We ran r²SCAN+rVV10 on amorphous GeTeS (atomic ratio Ge:Te:S = 38:24:38) (remark: a learned potential made the glass; its conductivities tend to be high) and found that its κ_min (Cahill-Pohl, 300 K) is 0.33 W m-1 K-1, its glass-limit thermal conductivity from Cahill's formula for T ≫ ΘD is 0.34 W m-1 K-1, its longitudinal sound speed cL is 2.68 km/s and its transverse sound velocity is 1.53 km/s. When CsLaFeZr6Cl18 (P-31c) is calculated with r2SCAN, the r2SCAN gap without SOC is 1.87 eV. When MgTe (Fm3̄m, No. 225) is calculated with HSE06, the cell length a is 5.924 Å, the crystallographic density Dx is 4.852 g/cm^3, the mean nearest-neighbour distance is 2.962 Å, the shortest Te nearest-neighbour distance is 2.962 Å and the maximum first-shell Te–neighbour separation r_max is 2.962 Å. As measured, MgTe (phase not stated) has a density of 3.86 g/cm³ (hexagonal). We ran r²SCAN and PBEsol on GdBi₂O₄I (P4/mmm, No. 123) and found that its highest infrared-active longitudinal optical mode frequency is 499 cm^-1.